Simulation summary

In<sub>6</sub>RhFe (Pmn2<sub>1</sub>, No. 31), double counting: fixed, bands: r2scan, kelvin: 600 by r²SCAN+DMFT at 600 K with a fixed double counting -> smaller of the magnetic-ion shares of the valence and conduction band edge states in DMFT, taken as 0 when no gap exists or a wide band sets it 0.00 %
Ga<sub>2</sub>Co<sub>3</sub> (I4/mmm, No. 139), double counting: fixed, bands: pbesol, kelvin: 600 by PBEsol+DMFT at 600 K with a fixed double counting -> smaller of the magnetic-ion shares of the valence and conduction band edge states in DMFT, taken as 0 when no gap exists or a wide band sets it 0.00 %
Ti<sub>5</sub>Sb (P-62m, No. 189), double counting: fixed, bands: r2scan, kelvin: 600 by r²SCAN+DMFT at 600 K with a fixed double counting -> smaller of the magnetic-ion shares of the valence and conduction band edge states in DMFT, taken as 0 when no gap exists or a wide band sets it 0.00 %
Nb<sub>3</sub>TiBa<sub>4</sub>O<sub>12</sub> (Im-3m, No. 229), double counting: fixed, bands: r2scan, kelvin: 600 by r²SCAN+DMFT at 600 K with a fixed double counting -> smaller of the magnetic-ion shares of the valence and conduction band edge states in DMFT, taken as 0 when no gap exists or a wide band sets it 0.00 %
Cr<sub>2</sub>YSiC (Cmcm, No. 63), double counting: fixed, bands: pbesol, kelvin: 600 by PBEsol+DMFT at 600 K with a fixed double counting -> smaller of the magnetic-ion shares of the valence and conduction band edge states in DMFT, taken as 0 when no gap exists or a wide band sets it 0.00 %
NbRuSrBaO<sub>6</sub> (Fddd, No. 70), double counting: following, bands: pbesol, kelvin: 600 by PBEsol+DMFT at 600 K -> smaller of the magnetic-ion shares of the valence and conduction band edge states in DMFT, taken as 0 when no gap exists or a wide band sets it 0.00 %
Fe13Ge3 (Pm-3m) by r²SCAN+DMFT at 600 K with a fixed double counting -> smaller of the magnetic-ion shares of the valence and conduction band edge states in DMFT, taken as 0 when no gap exists or a wide band sets it 0.00 %
B2 CoGa (Pm-3m), double counting: fixed, bands: pbesol, kelvin: 600 by PBEsol+DMFT at 600 K with a fixed double counting -> smaller of the magnetic-ion shares of the valence and conduction band edge states in DMFT, taken as 0 when no gap exists or a wide band sets it 0.00 %
Nb<sub>2</sub>TaO<sub>6</sub> (P4<sub>2</sub>/mnm, No. 136) by PBEsol+DMFT at 600 K -> smaller of the magnetic-ion shares of the valence and conduction band edge states in DMFT, taken as 0 when no gap exists or a wide band sets it 0.00 %
Ce2Mn3Cu9As7 (P-6) by r²SCAN+DMFT at 600 K with a fixed double counting and no 4f levels on trivalent Ce -> smaller of the magnetic-ion shares of the valence and conduction band edge states in DMFT, taken as 0 when no gap exists or a wide band sets it 0.00 %, DMFT average long-lived local moment per Mn atom 3.90 Bohr magnetons
Sn<sub>4</sub>In<sub>3</sub>Fe<sub>3</sub> (Im-3m, No. 229) by r²SCAN+DMFT at 600 K with a fixed double counting -> smaller of the magnetic-ion shares of the valence and conduction band edge states in DMFT, taken as 0 when no gap exists or a wide band sets it 0.00 %
Ti6N5 (C2/m) by PBEsol+DMFT at 600 K -> smaller of the magnetic-ion shares of the valence and conduction band edge states in DMFT, taken as 0 when no gap exists or a wide band sets it 0.00 %